Computed values

Compound & Functional & Energy per unit interface area [J m-2] \\
\hline
NbPtSi on 6H-SiC(000-1) & r²SCAN & 1.89 \\
AuAl2 on H-terminated diamond(110) & r²SCAN & 0.44 \\